Within GGA-PBEsol, Ti4CoZn3 (space group P4/mmm) is found to have an atomic volume of 14.3 Å³ per atom.